β-KSiH3 (No. 62) / PBE / volume of the unit cell (20 atoms): 332.4 Å³ / volume per atom: 16.62 Å³